Simulation summary

compound	space group	case	functional	mean lattice thermal conductivity at 300 K by the Boltzmann equation in a learned potential [W/(m K)]	lattice thermal conductivity in its best direction at 300 K by the Boltzmann equation in a learned potential [W/(m K)]	lattice thermal conductivity in its worst direction at 300 K by the Boltzmann equation in a learned potential [W/(m K)]	ratio of the best direction's lattice thermal conductivity to the worst's at 300 K by the Boltzmann equation in a learned potential	mean lattice thermal conductivity with one isotope of each element at 300 K by the Boltzmann equation in a learned potential [W/(m K)]	mean width of the phonons, as a share of their frequency, at 300 K by the Boltzmann equation in a learned potential [%]
CdTe2	P-421m	temperature: 300	Boltzmann equation in PET-MAD, on a structure that the potential relaxed and DFT didn't	1.00	1.22	0.56	2.16	1.01	2.38
cristobalite-like BPO4	-	temperature: 300	Boltzmann equation in PET-MAD, on a structure that the potential relaxed and DFT didn't	45.35	47.71	40.64	1.17	45.56	0.73
BePd2S3	I-4m2	temperature: 300	Boltzmann equation in PET-MAD, on a structure that the potential relaxed and DFT didn't	37.14	46.08	19.27	2.39	40.39	0.37
Ag2ZnSnS4	I-42m	temperature: 300	Boltzmann equation in PET-MAD, on a structure that the potential relaxed and DFT didn't	1.33	1.49	0.99	1.50	1.34	4.27
MgAgP	F-43m	temperature: 300	Boltzmann equation in PET-MAD, on a structure that the potential relaxed and DFT didn't	4.37	4.37	4.37	1.00	4.40	3.81
PtGe2O5	Pnma	temperature: 300	Boltzmann equation in PET-MAD, on a structure that the potential relaxed and DFT didn't	5.28	10.88	1.59	6.83	5.44	1.95
Cu2CdSnSe2S2	Fmm2	temperature: 300	Boltzmann equation in PET-MAD, on a structure that the potential relaxed and DFT didn't	4.04	4.09	4.00	1.02	4.08	4.00
IrPTe	P213	temperature: 300	Boltzmann equation in PET-MAD, on a structure that the potential relaxed and DFT didn't	37.29	37.29	37.29	1.00	39.90	0.20
ZrMoC2	P63/mmc	temperature: 300	Boltzmann equation in PET-MAD, on a structure that the potential relaxed and DFT didn't	19.45	21.20	15.96	1.33	24.01	1.00